Simulation summary

PET-OMat-S (machine-learned potential) gives AlTaC2 (P6_3mc) a volume of the conventional unit cell (8 atoms) of 106.1 Å³. r²SCAN predicts that Ca4MgO5 (I4) has a cell volume of 259.2 Å³ and a number of formula units Z of 2. CHGNet 0.3.0 (machine-learned potential) predicts that manganese pyrovanadate (C2/m) has a unit cell volume of 293.2 Å³, a number of formula units Z of 2 and a volume per atom of 13.33 Å³. r²SCAN predicts that NaNb9C6S6 (P31m) has a unit cell volume of 348.9 Å³ and a number of atoms in the cell of 22. r2SCAN+rVV10 predicts that C3H10I3NO3Pb (C2) has a cell volume of 1275 Å³ and a number of atoms in the cell of 84. r²SCAN predicts that Pb4SnS3Se2 (I4mm) has a volume of the conventional unit cell (20 atoms) of 551.1 Å³ and a volume per atom of 27.56 Å³. GGA-PBEsol gives Hf2Fe3As2 (R3m) a unit cell volume (hexagonal axes) of 295.2 Å³, a number of formula units Z of 3 and a volume per atom of 14.06 Å³. r²SCAN gives LiFeRhSn (F-43m) a cell volume V (Z = 4) of 237.6 Å³. HSE03 gives Ni2CuIn (P4/mmm) a volume of the unit cell of 52.38 Å³, a number of formula units Z of 1 and a volume per atom of 13.09 Å³. MACE-MPA-0 (machine-learned potential) predicts that Ag2TaNbO6 (R-3) has a volume of the unit cell (hexagonal axes, 30 atoms) of 376.8 Å³. vdW-DF-cx gives Sb4Te3Se3 (Cm) a volume of the unit cell (20 atoms) of 583.4 Å³ and a volume per atom of 29.17 Å³. PET-OMAD-S (machine-learned potential) gives Zr2Ti3Nb (P-6m2) a unit cell volume of 110.6 Å³ and a number of formula units Z of 1. MACE-MPA-0 (machine-learned potential) predicts that HfTi3O8 (Pm) (remark: doubtful) has a unit cell volume (12 atoms) of 218.8 Å³. GGA-PBE gives CaMgSi (Pnma) a cell volume (Z = 4) of 275.3 Å³. r²SCAN gives ScSn2 (Cmmm) a cell volume (Z = 4) of 285.0 Å³. r²SCAN gives Ti2Ru3Sn (P4/mmm) a volume of the unit cell of 90.30 Å³ and a number of formula units Z of 1. HSE gives CdZnTe2 (Cm) a cell volume V of 512.5 Å³ and a number of formula units Z of 4. MACE-MPA-0 (machine-learned potential) predicts that Li4Mg (C2/m) has a cell volume V (10 atoms) of 204.1 Å³ and a volume per atom of 20.41 Å³. HSE12+SOC gives Ta3NbMo4 (Im-3m) a conventional cell volume of 263.4 Å³ and a number of formula units Z of 2. DFT-LDA predicts that antifluorite potassium selenide has a unit cell volume (12 atoms) of 417.7 Å³. rSCAN gives PbGeSi4N8 (I-4) a cell volume V (Z = 2) of 306.8 Å³ and a volume per atom of 10.96 Å³. r2SCANh gives Ra2LaTaO6 (C2/m) a unit cell volume of 333.4 Å³ and a number of atoms in the cell of 20. GGA-PBE gives Zr2Ag (I4/mmm) a unit-cell volume (6 atoms) of 128.9 Å³ and a volume per atom of 21.48 Å³. vdW-DF2 predicts that Cu2InBS4 (I-4) has a volume of the conventional unit cell (Z = 2) of 310.1 Å³. GGA-PBEsol predicts that Mg5Zn3S4Se4 (Cm) has a unit cell volume (32 atoms) of 732.7 Å³. GGA-PBEsol predicts that Pd5Pt3Se8 (P1) has a conventional cell volume (Z = 1) of 311.3 Å³. r²SCAN predicts that indium(III) sulfide (C2/m) has a unit cell volume of 464.2 Å³ and a number of formula units Z of 4. r2SCAN+rVV10 gives Ra2Ga2Se5 (Pbca) a unit cell volume (Z = 8) of 2175 Å³. SevenNet-l3i5 (machine-learned potential) predicts that lead aluminate (Ama2) has a cell volume (28 atoms) of 412.0 Å³ and a volume per atom of 14.71 Å³. r2SCAN+U gives Na3Fe6O10 (Pna2_1) a unit cell volume of 1050 Å³ and a number of atoms in the cell of 76. SCAN+rVV10 predicts that BiSF (Pnma) has a volume of the conventional unit cell (Z = 4) of 223.5 Å³. GGA-PBE gives RuCoNiSi6 (Imm2) a cell volume (Z = 2) of 247.1 Å³.